r2SCAN+rVV10 gives CaLa2YSb4 (P2/m) a states at the Fermi level per eV per atom of its element (Ca 3d) of 0.29, a states at the Fermi level per eV per atom of its element (La 5d) of 0.22, a states at the Fermi level per eV per atom of its element (La 4f) of 0.099, a states at the Fermi level per eV per atom of its element (Y 4d) of 0.19, a states at the Fermi level per eV per atom of its element (Sb 5s) of 0.003 and a states at the Fermi level per eV per atom of its element (Sb 5p) of 0.69.
r2SCAN meta-GGA gives HoIrSn (P-62m) a states at the Fermi level per eV per atom of its element (Ho 5d) of 0.61, a states at the Fermi level per eV per atom of its element (Ir 5d) of 0.50, a states at the Fermi level per eV per atom of its element (Sn 5s) of 0.018 and a states at the Fermi level per eV per atom of its element (Sn 5p) of 0.55.
r2SCAN meta-GGA gives YSc3C2Te2 (P3m1) a states at the Fermi level per eV per atom of its element (Y 4d) of 0.27, a states at the Fermi level per eV per atom of its element (Sc 3d) of 0.25, a states at the Fermi level per eV per atom of its element (C 2p) of 0.039, a states at the Fermi level per eV per atom of its element (Te 5s) of 0.001 and a states at the Fermi level per eV per atom of its element (Te 5p) of 0.15.
r2SCAN meta-GGA gives Sc2Pt12Ge7 (P-6) a states at the Fermi level per eV per atom of its element (Sc 3d) of 0.53, a states at the Fermi level per eV per atom of its element (Pt 5d) of 0.18, a states at the Fermi level per eV per atom of its element (Ge 4s) of 0.035 and a states at the Fermi level per eV per atom of its element (Ge 4p) of 0.21.